Simulation summary

| Crystal | Symmetry | Functional | Result |
|---|---|---|---|
| calcium zirconium oxide Ca₂Zr₃O₈ | R3̄m | r2SCAN meta-GGA | unit cell volume (hexagonal axes, Z = 3) 561.6 Å³ |
| Y5Ru4Te5 | P4/n | r2SCAN+rVV10 | unit cell volume 642.0 Å³; number of atoms in the cell 28 |
| K3InBr4 | I4/mmm | r2SCAN-L | volume of the unit cell 569.5 Å³; number of atoms in the cell 16 |
| TiTa3Nb2Ru6 | P4mm | r2SCAN meta-GGA | cell volume 187.1 Å³; number of atoms in the cell 12; volume per atom 15.59 Å³ |